Within r²SCAN, ScMo2AlC2 (P63/mmc, No. 194) is found to have a conventional cell volume of 152.8 Å³, a number of atoms in the cell of 12 and a volume per atom of 12.73 Å³.
ZrWV2C4 (C2/m, No. 12) was studied in r2SCAN+D3(BJ), where its volume of the conventional unit cell (Z = 2) equals 162.6 Å³.
Within r2SCAN+rVV10, Cu2ZnSnTeSe3 (P1) is found to have a cell volume (Z = 1) of 192.5 Å³.
Within r²SCAN, Ba2Y2Cu13 (R-3m, No. 166) is found to have a unit cell volume (hexagonal axes) of 1080 Å³, a number of formula units Z of 3 and a volume per atom of 21.17 Å³.
W5Mo3 (Im-3m) was studied in MACE-MPA-0 (machine-learned potential), where its volume of the unit cell equals 254.2 Å³ and its number of atoms in the cell equals 16.
Within r²SCAN, Sc3Mo2Si3 (P63/mcm) is found to have a volume of the unit cell of 269.1 Å³ and a number of formula units Z of 2.
Sb2FeAlO6 (C2/m, No. 12) was studied in GGA-PBEsol, where its unit cell volume equals 220.1 Å³ and its number of formula units Z equals 2.
Sr2PbHf2O7 (I4/mmm) was studied in r²SCAN, where its conventional cell volume (24 atoms) equals 354.7 Å³.
Within r2SCAN+D3(BJ), W2NbC3 (P-3m1) is found to have a unit-cell volume of 63.32 Å³ and a number of atoms in the cell of 6.
Within rev-vdW-DF2, Ge4SSe2Te (Pm, No. 6) is found to have a unit-cell volume of 193.2 Å³, a number of formula units Z of 1 and a volume per atom of 24.15 Å³.
Within GGA-PBEsol, ordered Si0.25Ge0.75 (P3m1, No. 156) is found to have a volume of the unit cell (8 atoms) of 175.9 Å³.
La3Sb2S (P-3m1, No. 164) was studied in GGA-PBEsol, where its conventional cell volume (Z = 1) equals 182.3 Å³ and its volume per atom equals 30.38 Å³.
CuInS2 (copper indium sulfide) (R3m, No. 160) was studied in vdW-DF2, where its unit cell volume (hexagonal axes) equals 287.8 Å³ and its number of atoms in the cell equals 12.
Within DFT-LDA, Co2MoVSb4 (P-6m2, No. 187) is found to have a cell volume V of 139.4 Å³ and a number of formula units Z of 1.
CsIn4As3Se2 (P-4m2, No. 115) was studied in r2SCAN+rVV10, where its unit cell volume (Z = 1) equals 300.4 Å³.
Within r²SCAN, L21 NdAg2In is found to have a volume of the unit cell of 355.8 Å³ and a number of formula units Z of 4.
Within GGA-PBEsol, Ti4Pt5Zn (P4/mmm, No. 123) is found to have a conventional cell volume (10 atoms) of 147.6 Å³.
MnNiIrSn (Pmmm) was studied in r²SCAN, where its volume of the conventional unit cell equals 58.97 Å³ and its number of formula units Z equals 1.
BaSn5 (P6/mmm) was studied in HSE, where its unit-cell volume equals 180.5 Å³ and its number of formula units Z equals 1.
RbSbF6 (rubidium hexafluoroantimonate) (R-3, No. 148) was studied in GGA-PBEsol, where its conventional cell volume (hexagonal axes, Z = 3) equals 395.7 Å³ and its volume per atom equals 16.49 Å³.
Within r²SCAN, Zr2CdN (Cmcm) is found to have a unit cell volume of 272.3 Å³, a number of formula units Z of 4 and a volume per atom of 17.02 Å³.
Within PET-OMat-S (machine-learned potential), InGaSb2 (P3m1) is found to have a volume of the conventional unit cell of 133.5 Å³ and a number of formula units Z of 1.
Hf3W2Co3B (P63/mcm) was studied in GGA-PBE, where its volume of the conventional unit cell (18 atoms) equals 267.5 Å³.
Ca3MgS4 (Pm-3m, No. 221) was studied in GGA-PBE, where its cell volume equals 177.4 Å³ and its number of atoms in the cell equals 8.